Simulation summary

Formula & Symmetry & Functional & Cell volume [Å³] & Number of atoms in the cell \\
\hline
Nb2MnPd9 & P4/mmm & DFT (r2SCAN) & 182.2 & 12 \\